1. TaCo4Ge5 (P4/mmm): r2SCAN+rVV10 cell volume V (10 atoms) 129.1 Å³
2. Sr3AlHO4 (I4/mcm): r2SCAN+rVV10 volume of the conventional unit cell 501.1 Å³, number of formula units Z 4
3. BaPdS2 (Cmcm): r²SCAN unit cell volume (Z = 4) 413.8 Å³
4. YIr4Ga6 (P-6m2): r²SCAN conventional cell volume (11 atoms) 180.0 Å³
5. KGeNbO5 (C2/c): r²SCAN volume of the conventional unit cell 440.3 Å³, number of formula units Z 4, volume per atom 13.76 Å³
6. Pb3SnO6 (R-3): LDA conventional cell volume (hexagonal axes, Z = 3) 415.9 Å³
7. CdVAlO4 (Imma): CHGNet 0.3.0 (machine-learned potential) unit-cell volume (Z = 4) 325.6 Å³
8. Tm5Lu3O12 (R-3): r²SCAN unit cell volume (hexagonal axes) 1675 Å³, number of formula units Z 6
9. tetragonal NaNbO3 (P4/mbm): GGA-PBE volume of the conventional unit cell (Z = 2) 121.5 Å³
10. Li6Mn5O12 (C2): PBE+U cell volume (Z = 2) 424.6 Å³, volume per atom 9.230 Å³
11. SrBaNb2O6 (Fm-3m): MACE-MPA-0 (machine-learned potential) unit cell volume 557.4 Å³, number of formula units Z 4, volume per atom 13.94 Å³
12. Ca2ScTaO6 (P4/mmm): r²SCAN volume of the conventional unit cell 128.6 Å³, number of formula units Z 1